PET-OMAD-S (machine-learned potential) run on tetragonal In3CuSb2Te2 (space group No. 115) finished: B0 = 45 GPa
DFT-r2SCAN run on SrPuN2 (space group R-3m) finished: magnitude of the Pu spin magnetic moment with spin-orbit coupling = 3.59 Bohr magnetons, magnitude of the N spin magnetic moment with spin-orbit coupling = 0.18 Bohr magnetons, total spin magnetic moment with spin-orbit coupling = 3.85 μB per formula unit
DFT-HSE06 run on a-Si0.4286N0.5714, point defect Fe_Si (remark: this method missed its lab check in oxides; a learned potential made the glass) finished: std. dev. over sites, vertical level vs. VBM, -1 → -2 = 0.30 eV, std. dev. over sites, vertical level vs. VBM, -2 → -1 = 0.31 eV
DFT-PBEsol run on Ta2Mo3W3 (space group Pmmn), 2 + 2 superlattice finished: V/N = 15.9 Å3/atom
DFT-r2SCAN run on monoclinic Zn11NiY (space group No. 12) finished: Fermi-level DOS projected onto Y 4d orbitals (per eV per Y atom) = 1.08, Fermi-level DOS projected onto Ni 3d orbitals (per eV per Ni atom) = 0.80, Fermi-level DOS projected onto Zn 3d orbitals (per eV per Zn atom) = 0.009
PET-OMat-S (machine-learned potential) run on cubic Ga2ZnSe4 (space group No. 227), -4.5% uniaxial strain along [110] finished: E(ε) − E(0) = 10.15 meV per atom, uniaxial normal stress (compression negative) = -3.297 GPa
r2SCAN+U run on orthorhombic V3O2F5 (space group No. 71), at 600 K finished: wavenumber below which modes carry 50% of the heat in a polycrystal with 100 nm grains = 60 cm⁻¹, wavenumber below which modes carry 90% of the heat in a polycrystal with 100 nm grains = 272 cm⁻¹
DFT (LDA) run on tetragonal Al2Ta8SiGe (space group No. 89) finished: V/N = 16.1 Å3/atom
AM05 run on tetragonal Ni6CoZr (space group No. 123) (remark: doubtful: it includes the strain energy of another functional's geometry) finished: ΔHf = -0.16 eV atom⁻¹
DFT-HSE06 run on tetragonal PtIr (space group No. 141) finished: theoretical band gap = 0.00 eV
r2SCAN+U run on cubic UBa6O8 (space group No. 225) finished: intraband plasma frequency = 0.98 eV, r.m.s. Fermi speed = 2.35 ×10⁵ m/s, resistivity–mean free path product (ρλ) = 129 ×10⁻¹⁶ Ω m², degree of spin polarization of the current = 78 %
r2SCAN+rVV10 run on C6H16Cl4N4Pt (space group P21/c) finished: electron band mass = 12.00 m_e